Simulation summary

compound; space group; functional; result
Mo4CoPtNi2; P4/mmm, #123; DFT-PBEsol; "volume of the conventional unit cell 106.1 Å³; number of atoms in the cell 8"
Mg3NiO4; I4/mmm, #139; r2SCAN+U; "volume of the conventional unit cell 148.2 Å³; number of formula units Z 2"
Zn3SeTe2; P6_3mc, #186; DFT-PBE; "volume of the conventional unit cell (12 atoms) 330.6 Å³; volume per atom 27.55 Å³"
RbScBr3; P6_3/mmc, #194; r2SCAN+rVV10; "volume of the conventional unit cell 308.6 Å³; number of formula units Z 2"
Ag2HgGeSe3Te; Cm; DFT-HSE06; "volume of the conventional unit cell (16 atoms) 448.4 Å³; volume per atom 28.02 Å³"
Ag3BiSe4; I-42m, #121; DFT-r2SCAN; "volume of the conventional unit cell 452.3 Å³; number of formula units Z 2"
Rb2FeGeF6; Immm, #71; r2SCAN+U; volume of the conventional unit cell (Z = 2) 318.2 Å³
Sr2MnGe2O7 melilite; -; DFT-r2SCAN; "volume of the conventional unit cell 364.6 Å³; number of atoms in the cell 24"
Ge2Sn5Si; Cmm2, #35; DFT-r2SCAN; "volume of the conventional unit cell 507.1 Å³; number of atoms in the cell 16"
Co2AgCu; I-4m2; EAM (force field); "volume of the conventional unit cell 419.6 Å³; number of atoms in the cell 32; volume per atom 13.11 Å³"
Ni4Re2O11; P321, #150; r2SCAN+U+rVV10; volume of the conventional unit cell (17 atoms) 217.6 Å³
Ca2Sc2Bi2As; I4/mmm, #139; r2SCAN+rVV10; "volume of the conventional unit cell 407.7 Å³; number of atoms in the cell 14"
MgCdSe2; Cm, #8; PET-OMat-S+D3(BJ) (machine-learned potential); "volume of the conventional unit cell 435.4 Å³; number of formula units Z 4; volume per atom 27.21 Å³"
HfTiPt2Se8; C2, #5; rVV10; "volume of the conventional unit cell 568.6 Å³; number of formula units Z 2"
AuGa2; Fm-3m; WC; volume of the conventional unit cell (Z = 4) 228.3 Å³
MnRh3Ga2; P-3m1, #164; DFT-PBEsol; "volume of the conventional unit cell 80.26 Å³; number of atoms in the cell 6"
AlGaMgO4; R3m, #160; PET-OMat-S (machine-learned potential); "volume of the conventional unit cell (hexagonal axes) 223.6 Å³; number of atoms in the cell 21"
Li2SnS3; Cc, #9; r2SCAN+rVV10; "volume of the conventional unit cell 523.9 Å³; number of atoms in the cell 24"
Mg2AlNbO6; Fm-3m, #225; BEEF-vdW; "volume of the conventional unit cell 443.5 Å³; number of formula units Z 4"
Sr3La; Pm-3m, #221; DFT-PBEsol; "volume of the conventional unit cell 185.9 Å³; number of formula units Z 1; volume per atom 46.48 Å³"
NaAsSe2; Pbca; MS2; "volume of the conventional unit cell 1693 Å³; number of atoms in the cell 64"
Rh5Pb3; Cmmm, #65; DFT-PBEsol; "volume of the conventional unit cell 269.3 Å³; number of formula units Z 2"
InB3N4; Imm2, #44; PET-MAD-S 1.6+D3(BJ) (machine-learned potential); volume of the conventional unit cell (Z = 2) 186.9 Å³
ZnCd3S4; Cm, #8; Stillinger-Weber (force field); volume of the conventional unit cell (16 atoms) 376.2 Å³
SrGa2O4; P2_1/c, #14; r2SCAN0; volume of the conventional unit cell (56 atoms) 793.0 Å³
Na15Mg4Al7Sn4O30; C2, #5; DFT-r2SCAN; volume of the conventional unit cell (Z = 2) 1248 Å³
Y3Sc3AsTe5; Cm, #8; DFT-PBEsol; volume of the conventional unit cell (Z = 2) 616.5 Å³
HfMoP; P-62m, #189; DFT-PBE; "volume of the conventional unit cell 142.1 Å³; number of atoms in the cell 9"
Cu4In4SeS7; Imm2, #44; DFT-PBEsol; "volume of the conventional unit cell 677.9 Å³; number of atoms in the cell 32"
Sr3(AsO4)2; R-3m, #166; r2SCAN+rVV10; "volume of the conventional unit cell (hexagonal axes) 534.7 Å³; number of formula units Z 3"
TiO2(B); C2/m, #12; MACE-MPA-0 (machine-learned potential); "volume of the conventional unit cell (24 atoms) 295.3 Å³; volume per atom 12.31 Å³"
Ag3CuTa8F48; P-1, #2; r2SCAN+D4; "volume of the conventional unit cell 858.0 Å³; number of formula units Z 1"